{"compound": "Cs2CeFe2O6", "space_group": "R-3m", "method": "HSE06", "calculated band gap [eV]": 2.7}
{"compound": "glassy Ta23.8Y6.7O69.5", "method": "r2SCAN+rVV10", "remark": "a learned potential made the glass", "material density [g cm⁻³]": 7.644, "elastic modulus (E) [GPa]": 108, "average cation coordination number": 6.08, "average nearest-neighbor bond length [Å]": 2.066, "formation energy [eV per atom]": -3.22}
{"compound": "KVCl3", "space_group": "P6_3/mmc", "method": "r2SCAN+U+rVV10", "energy above the ground-state hull [meV/atom]": 11, "D_calc [g cm⁻³]": 2.68}
{"compound": "KCdGeAs2", "space_group": "P-1", "method": "r2SCAN+rVV10 shifted to the HSE06 gap", "589 nm index of refraction with vibration direction approximately normal to (100)": 3.51, "n (λ = 589 nm, E at 37° to c)": 3.81, "refractive index n at 20° from [010] (λ = 589 nm)": 4.34}
{"compound": "LaBiS3", "space_group": "P21/m", "method": "r2SCAN+rVV10", "energy above the ground-state hull [meV/atom]": 0.0, "cohesive energy [eV per atom]": 4.71, "D_calc [g cm⁻³]": 5.96, "heat of formation with spin-orbit effects included [eV per atom]": -1.440}
{"compound": "KAgCO3", "space_group": "Ibca", "method": "r2SCAN", "me* along c [m₀]": 1.6, "conduction-band effective mass along b [m₀]": 2.6, "a-axis electron effective mass [m₀]": 4.9}
{"compound": "ZrTeS4", "space_group": "P2/m", "method": "r2SCAN+rVV10", "B/G": 1.51, "longitudinal speed of sound [km s⁻¹]": 4.03, "vt [km s⁻¹]": 2.39, "mean sound velocity vm [km s⁻¹]": 2.64, "Debye temperature θD [K]": 273, "minimum phonon thermal conductivity [W/m·K]": 0.59}
{"compound": "BiCuS2", "space_group": "Pnma", "system": "Cu on Bi's site", "method": "DD-RSH-CAM", "remark": "further charges may be stable", "(-1/-2) CTL above the VBM [eV]": 0.90, "(-1/-2) CTL below the CBM [eV]": 0.58}